{"formula": "ClO3PbV", "sg": "Pnma, No. 62", "xc": "PBE0", "E_form [eV per atom]": -1.96}
{"formula": "MgBr2·6H2O", "sg": "C2/m, No. 12", "xc": "r2SCAN+rVV10 shifted to the HSE06 gap", "n∞": 1.58, "electronic contribution to the dielectric constant": 2.48, "real refractive index (589 nm)": 1.59, "Δn (long-wavelength limit)": 0.039, "refractive-index anisotropy at 589 nm": 0.040, "Abbe number": 46}
{"formula": "C18H10CuN4O4", "sg": "P-1, No. 2", "xc": "r2SCAN+rVV10", "3d orbital population per Cu atom (occupied states)": 9.2, "Cu 3d-band center vs. VBM (occupied states) [eV]": -1.93, "2p orbital population per C atom (occupied states)": 2.5, "C 2p-band center vs. VBM (occupied states) [eV]": -5.37, "2p orbital population per O atom (occupied states)": 4.7, "O 2p-band center vs. VBM (occupied states) [eV]": -3.23}
{"formula": "Li4Ta7TeO22", "sg": "R-3", "xc": "r2SCANh", "calculated energy band gap [eV]": 2.67}
{"formula": "barium niobium vanadium oxide (Ba4Nb3VO12)", "sg": "Im-3m, No. 229", "xc": "r2SCAN+U", "5p orbital population per Ba atom (occupied states)": 5.9, "band center ε_5p − EF of occupied Ba states [eV]": -13.58, "4d orbital population per Nb atom (occupied states)": 2.7, "band center ε_4d − EF of occupied Nb states [eV]": -5.99, "3d orbital population per V atom (occupied states)": 3.4, "band center ε_3d − EF of occupied V states [eV]": -2.06}
{"formula": "Ce4N2Te3", "sg": "C2/m, No. 12", "xc": "r2SCAN+rVV10", "magnetization M [μB/atom]": 0.00}
{"formula": "nickel manganese titanium nitride (NiMnTi2N4)", "sg": "Pmm2, No. 25", "xc": "DFT (r2SCAN)", "calculated density [g/cc]": 5.13, "decomposition energy (negative if stable) [meV per atom]": 117, "cohesive energy [eV per atom]": 5.58, "total DOS at the Fermi energy [per eV per atom]": 0.30}
{"formula": "Cl3I3Zr2", "sg": "Amm2, No. 38", "xc": "r2SCAN+SOC", "electronic band gap at the r2SCAN+SOC level [eV]": 0.30}
{"formula": "Ga2Sb2Se3Te3", "sg": "P2/m, No. 10", "xc": "r2SCAN+rVV10", "N(E) within ~0.2 eV of EF [states/eV per atom]": 0.330}
{"formula": "Hg3ReF6", "sg": "C2/m", "xc": "r2SCAN+rVV10", "main component Vzz of the EFG tensor at Re [×10²¹ V/m²]": -26.1, "ηQ(Re)": 0.11, "magnitude of CQ(Re) [MHz]": 1225, "highest nuclear quadrupole resonance frequency of rhenium [MHz]": 367}
{"formula": "intermetallic La4Sn2Bi", "sg": "I-42d, No. 122", "xc": "DFT (r2SCAN)", "rigidity modulus [GPa]": 26.0, "modulus of elasticity [GPa]": 66.6, "ν": 0.28, "calculated density [g/cc]": 6.94, "hydrostatic bulk modulus [GPa]": 50.0, "elastic anisotropy (universal index)": 0.19}
{"formula": "C2CdNiO6", "sg": "R-3, No. 148", "xc": "DFT (PBEsol)", "remark": "doubtful", "reciprocal of the direction-averaged inverse hole effective mass [m_0]": 2.137}